{"formula": "orthorhombic S₃SbSc", "sg": "No. 62", "xc": "HSE06+D3", "cell volume V (20 atoms) [Å³]": 397.0}
{"formula": "monoclinic Nb₅Se₈Sr", "sg": "No. 12", "xc": "r2SCAN", "unit cell volume [Å³]": 588.3, "number of formula units Z": 2}
{"formula": "cubic O₂Th", "sg": "No. 225", "xc": "PBE", "unit cell volume (12 atoms) [Å³]": 177.5}
{"formula": "rhombohedral Cd₄S₂Te₃Zn", "sg": "No. 160", "xc": "LDA", "unit-cell volume (hexagonal axes) [Å³]": 853.9, "number of formula units Z": 3, "volume per atom [Å³]": 28.46}
{"formula": "cubic Al₃Rh", "sg": "No. 223", "xc": "SOGGA11", "volume of the unit cell (Z = 2) [Å³]": 119.1}
{"formula": "tetragonal Bi₂Pd", "xc": "r2SCAN+rVV10", "cell volume [Å³]": 147.7, "number of formula units Z": 2}
{"formula": "ferroelectric LiNbO₃", "sg": "No. 161", "xc": "PBEsol", "cell volume V (hexagonal axes) [Å³]": 315.2, "number of atoms in the cell": 30}
{"formula": "antiperovskite Mn₃NNi", "xc": "r2SCAN", "conventional cell volume [Å³]": 58.40, "number of atoms in the cell": 5}
{"formula": "Fe2CoPdB4", "sg": "Pm", "xc": "PET-OMat-S (machine-learned potential)", "volume of the unit cell (Z = 1) [Å³]": 68.40}
{"formula": "monoclinic AsGaNSb", "sg": "No. 6", "xc": "PET-OMat-S (machine-learned potential)", "volume of the conventional unit cell (Z = 4) [Å³]": 321.0}
{"formula": "trigonal BaCaCu₂P₂", "sg": "No. 164", "xc": "PET-OMat-S (machine-learned potential)", "unit cell volume [Å³]": 125.9, "number of formula units Z": 1}
{"formula": "monoclinic AgCrTe₄", "sg": "No. 10", "xc": "PET-OMat-S (machine-learned potential)", "remark": "not the ground state", "cell volume V [Å³]": 170.8, "number of atoms in the cell": 6}